Formula; Symmetry; Case; Functional; Remark; Result
BiTaF8; P21/m; holes; r²SCAN+SOC; The holes are so heavy that they may hop rather than move in bands, which the calculation assumes; "S (300 K, doping 1e+18 cm⁻³) 741 μV/K; S (300 K, doping 1e+19 cm⁻³) 543 μV/K; S (300 K, doping 1e+20 cm⁻³) 345 μV/K; S (300 K, doping 1e+21 cm⁻³) 156 μV/K"
Ba2Ca2P2O; I4/mmm; holes; r²SCAN+SOC; The undoped crystal's own electrons and holes change the coefficient by 10 μV/K or more up to 10¹⁸ per cm³ at 900 K, and the second set's often at heavier doping and lower temperature too. Those values hang on the gap, and on giving electrons and holes the same relaxation time. r2SCAN usually makes a gap too narrow. HSE06 gives these bands a gap of 1.09 eV; "S (300 K, doping 1e+18 cm⁻³) 413 μV/K; S (300 K, doping 1e+19 cm⁻³) 228 μV/K; S (300 K, doping 1e+20 cm⁻³) 104 μV/K"
LiCa3SbO6; R-3c; holes; HSE06+SOC; -; "S (300 K, doping 1e+18 cm⁻³) 760 μV/K; S (300 K, doping 1e+19 cm⁻³) 562 μV/K; S (300 K, doping 1e+20 cm⁻³) 365 μV/K; S (300 K, doping 1e+21 cm⁻³) 178 μV/K"
Mg₄B₆O₁₃; I4̄3m; CB electrons; HSE06+SOC; -; "S (300 K, doping 1e+18 cm⁻³) -431 μV/K; S (300 K, doping 1e+19 cm⁻³) -238 μV/K; S (300 K, doping 1e+20 cm⁻³) -83 μV/K; S (300 K, doping 1e+21 cm⁻³) -20 μV/K"
4H-SnSe₂; P6₃mc; CB electrons; HSE06+SOC; -; "S (300 K, doping 1e+18 cm⁻³) -448 μV/K; S (300 K, doping 1e+19 cm⁻³) -254 μV/K; S (300 K, doping 1e+20 cm⁻³) -94 μV/K; S (300 K, doping 1e+21 cm⁻³) -26 μV/K"
Lu₂CCl₂; R3̄m; holes; HSE06+SOC; -; "S (300 K, doping 1e+18 cm⁻³) 701 μV/K; S (300 K, doping 1e+19 cm⁻³) 503 μV/K; S (300 K, doping 1e+20 cm⁻³) 310 μV/K; S (300 K, doping 1e+21 cm⁻³) 152 μV/K"
Y3GaC; Pm-3m; electrons; HSE06+SOC; -; "S (300 K, doping 1e+18 cm⁻³) -33 μV/K; S (300 K, doping 1e+19 cm⁻³) -36 μV/K; S (300 K, doping 1e+20 cm⁻³) -44 μV/K; S (300 K, doping 1e+21 cm⁻³) -31 μV/K"
Na₂CaP₂O₇; P1̄; holes; r²SCAN+SOC; The holes are so heavy that they may hop rather than move in bands, which the calculation assumes; "S (300 K, doping 1e+18 cm⁻³) 824 μV/K; S (300 K, doping 1e+19 cm⁻³) 626 μV/K; S (300 K, doping 1e+20 cm⁻³) 427 μV/K; S (300 K, doping 1e+21 cm⁻³) 227 μV/K"